Compound & Space group & Case & Theory & r²SCAN adsorption energy of CO [eV] \\
\hline
SnBi(100) & I$\bar{4}$m2 & - & r2SCAN & -0.04 \\
Pt$_{2}$Sn$_{3}$(0001) & P6$_{3}$/mmc & slab: large & r2SCAN & -0.41 \\